Calculated properties

At the r2SCAN shifted to the HSE06 gap level, SrMnN2 [P21/c, monoclinic] shows a long-wavelength refractive index of 3.44, a high-frequency relative permittivity of 11.9, a birefringence in the long-wavelength limit of 1.265, a 589 nm birefringence of 1.584 and a direct absorption onset at α = 1 μm⁻¹ of 1.24 eV.